We ran r²SCAN with HSE06's shift on S0.75Ge0.19Se0.06 glass (remark: a learned potential made the glass) and found that its index of refraction at 1550 nm is 2.081.